Calculated properties

## B4N2PAs (R3m)
SevenNet-l3i5 (machine-learned potential) results
remark: doubtful: it relaxed to a cell whose proportions differ from the given one's by over 8%
conventional cell volume (hexagonal axes): 207.7 Å³
number of atoms in the cell: 24

## L10 CoPt (P4/mmm)
PET-OMat-S (machine-learned potential) results
cell volume: 26.89 Å³
number of formula units Z: 1
volume per atom: 13.45 Å³

## orthorhombic Pd30Zn4As (Amm2)
r2SCAN meta-GGA results
unit cell volume (Z = 2): 1046 Å³

## rhombohedral CuSiPS (R3m)
HSE06 hybrid DFT results
conventional cell volume (hexagonal axes): 213.9 Å³
number of atoms in the cell: 12

## rutile IrO2
MACE-MPA-0 (machine-learned potential) results
unit-cell volume (6 atoms): 66.66 Å³

## Rh2Co4Ni (Imm2)
PET-OMat-S (machine-learned potential) results
unit-cell volume: 166.9 Å³
number of atoms in the cell: 14
volume per atom: 11.92 Å³

## cubic Sn3PbTe4 (Pm-3m)
DFT (PBE) results
unit cell volume: 268.7 Å³
number of atoms in the cell: 8

## CaTi2Al14Si6 (Fd-3m)
DFT (PBEsol) results
volume of the conventional unit cell: 2951 Å³
number of atoms in the cell: 184

## Re3CuZn4 (Im-3m)
PET-OMat-S (machine-learned potential) results
unit cell volume (Z = 2): 224.2 Å³

## BaFeO2F (P4/mmm)
r2SCAN meta-GGA results
unit cell volume: 65.95 Å³
number of atoms in the cell: 5

## delafossite AgInO2 (R-3m)
SevenNet-l3i5 (machine-learned potential) results
unit cell volume (hexagonal axes, Z = 3): 185.5 Å³
volume per atom: 15.46 Å³

## RbCdSbBr3Cl3 (P1)
PET-OMat-S+D3(BJ) (machine-learned potential) results
remark: doubtful: it relaxed to a cell whose proportions differ from the given one's by over 8%
unit cell volume: 299.3 Å³
number of atoms in the cell: 9

## Fr3ScF6 (I4/m)
r2SCAN meta-GGA results
conventional cell volume (20 atoms): 462.6 Å³
volume per atom: 23.13 Å³

## monoclinic Na3BiO4 (P2/c)
r2SCAN+rVV10 results
volume of the conventional unit cell (16 atoms): 204.2 Å³
volume per atom: 12.76 Å³

## MnV2O7 (P-1)
r2SCAN+U results
volume of the conventional unit cell (20 atoms): 315.8 Å³
volume per atom: 15.79 Å³

## trigonal Mo2SSe3 (P3m1)
r2SCAN+D3(BJ) results
unit-cell volume: 118.6 Å³
number of formula units Z: 1

## CsAgCl2 (P4/nmm)
HSE06 hybrid DFT results
unit cell volume: 261.6 Å³
number of atoms in the cell: 8

## Hf4Co2Ni2Si5Ge3 (Cm)
r2SCAN meta-GGA results
unit cell volume: 459.8 Å³
number of atoms in the cell: 32

## orthorhombic ScB2P3 (Cmcm)
PET-OMat-S (machine-learned potential) results
unit cell volume: 342.8 Å³
number of formula units Z: 4

## trigonal SnSi7C8 (P3m1)
DFT (PBEsol) results
cell volume V: 176.0 Å³
number of atoms in the cell: 16
volume per atom: 11.00 Å³

## TaNbGa6 (P4/mmm)
PET-OMat-S (machine-learned potential) results
unit cell volume: 128.5 Å³
number of formula units Z: 1

## rhombohedral La2GeTe (R-3m)
HSE06 hybrid DFT results
unit-cell volume (hexagonal axes): 392.6 Å³
number of atoms in the cell: 12

## monoclinic Lu2ScAlO6 (C2/m)
DFT (PBEsol) results
unit-cell volume (Z = 2): 219.6 Å³
volume per atom: 10.98 Å³

## HfTiV2Ge2 (Cmmm)
DFT (PBEsol) results
cell volume V: 369.8 Å³
number of atoms in the cell: 24
volume per atom: 15.41 Å³